Simulation summary

At the GGA-PBE level, tetragonal SrAl2TiO6 [P4/mmm] shows a unit-cell volume of 101.1 Å³ and a number of atoms in the cell of 10. According to r²SCAN, orthorhombic FeCo2Sn3 [Cmmm] has a volume of the conventional unit cell (12 atoms) of 209.8 Å³. At the r2SCAN+SOC level, hexagonal HfTa2Zr3N6 [P-6m2] shows a conventional cell volume of 137.1 Å³ and a number of formula units Z of 1. According to r²SCAN, rhombohedral W2NiAl3 [R-3m] has a volume of the conventional unit cell (hexagonal axes) of 244.9 Å³ and a number of atoms in the cell of 18. According to DFT-LDA, linnaeite (tricobalt tetrasulfide) has a cell volume (Z = 8) of 745.4 Å³. According to GGA-PBEsol, orthorhombic MgSc5Cu3Ni3 [Imm2] has a unit cell volume (Z = 2) of 375.9 Å³. At the r2SCAN+rVV10 level, tetragonal NiPtS2 [P4/mbm] shows a cell volume V of 128.8 Å³ and a number of atoms in the cell of 8. According to rVV10, Nb8Te3Se [I4mm] has a unit-cell volume of 527.0 Å³ and a number of formula units Z of 2. At the GGA-PBEsol level, MgCdTe2 [P3m1] shows a unit-cell volume (4 atoms) of 135.3 Å³. According to GGA-PBE, Sb2InP3 [P-6m2] has a unit-cell volume of 162.8 Å³ and a number of atoms in the cell of 6. At the DFT-LDA level, Cs4H4S2TeSe [Cm] shows a cell volume of 735.3 Å³, a number of formula units Z of 2 and a volume per atom of 30.64 Å³. According to r2SCAN+rVV10, B19 nitinol [Pmma] has a volume of the conventional unit cell of 52.92 Å³ and a number of atoms in the cell of 4. At the DFT-LDA level, monoclinic Ag2ZnGeSe2S2 [C2] shows a unit cell volume (Z = 2) of 348.5 Å³. At the r2SCANh level, M'-lutetium tantalate shows a unit cell volume (Z = 2) of 142.1 Å³. According to GGA-PBEsol, Fe3NiCo2 [Cmmm] has a volume of the conventional unit cell (Z = 2) of 131.6 Å³ and a volume per atom of 10.97 Å³. At the DFT-LDA level, trigonal magnesium alanate [P-3m1] shows a unit cell volume of 126.2 Å³ and a number of formula units Z of 1. At the MS1 level, tetragonal KTlH2I4 [I422] shows a cell volume V (16 atoms) of 573.7 Å³. At the GGA-PBEsol level, InAl3As4 [Fmm2] shows a cell volume of 770.8 Å³ and a number of formula units Z of 4. According to SevenNet-0 (machine-learned potential), rhombohedral Zn2SnGeO6 [R3] has a conventional cell volume (hexagonal axes) of 333.8 Å³, a number of formula units Z of 3 and a volume per atom of 11.13 Å³. At the r²SCAN level, rutile titanium dioxide [P4_2/mnm] shows a unit cell volume of 62.41 Å³ and a number of atoms in the cell of 6. According to r²SCAN, hexagonal SnNb3O6 [P6_3/mcm] has a unit cell volume (20 atoms) of 280.0 Å³. According to r²SCAN, monoclinic Li2Pt3S4 [P2_1/c] has a unit-cell volume of 293.2 Å³ and a number of formula units Z of 2. According to SCAN+rVV10, orthorhombic Ti2N2O [Fmmm] has a volume of the conventional unit cell (20 atoms) of 280.9 Å³. At the GGA-PBE level, defect chalcopyrite zinc thiogallate shows a conventional cell volume (14 atoms) of 305.4 Å³ and a volume per atom of 21.82 Å³.